Crystal, Symmetry, Theory, Energy of formation [eV per atom]
ordered Sc0.8Al0.2N, "Pmn21, no. 31", DFT-r2SCAN, -2.02
KSr(NH2)3, P21/c, DFT-r2SCAN, -0.56